Calculated properties

Sc2BiTe (space group Pbcm), (210) surface | PBEsol | surface formation energy: 0.80 J m⁻²
ordered Cd₀.₈Zn₀.₂Te (space group R3m), (11-23) slab | r²SCAN+rVV10 | surface formation energy: 0.44 J m⁻²
NiTi₂ (space group Fd-3m), (110) slab | r2SCAN | surface formation energy: 2.18 J m⁻²
PdTaTiHf (space group P4mm), (110) slab, 11.4 Å film | LDA (remark: doubtful: it includes the strain energy of another functional's geometry) | surface formation energy: 2.46 J m⁻²
Sr32Ge7RuN32 (space group C2), (021) surface | r2SCAN | surface formation energy: 0.68 J m⁻²
Sn₄Tl₃CsS₆ (space group P-1), (010) slab | r²SCAN+rVV10 | surface formation energy: 0.29 J m⁻²
SnTi₂CaO₆ (space group Pmc2₁), (100) slab | r2SCAN | surface formation energy: 0.52 J m⁻²
L12 Rh₃Ti, (111) slab, outermost layer Rh3Ti, subsurface Rh3Ti | r2SCAN | surface formation energy: 2.34 J m⁻²
Cu₂AgY₃ (space group P4/mmm), (110) slab, 4.9 Å film | N12 (remark: doubtful: it includes the strain energy of another functional's geometry) | surface formation energy: 1.18 J m⁻²
MgP₂ (space group Pna2₁), (201) slab | r2SCAN | surface formation energy: 0.72 J m⁻²
ZB indium monophosphide, (110) slab | r2SCAN | surface formation energy: 0.72 J m⁻² [expt.: surface energy = 0.86 J/m² ((110) face, fracture surface energy)]
WMo2B2 (space group Cmmm), (111) surface | r2SCAN | surface formation energy: 2.85 J m⁻²